Calculated properties

- LaRh2Sn4 in Pnma: DFT (r2SCAN) maximum ρλ over the transport axes 81.1 ×10⁻¹⁶ Ω m²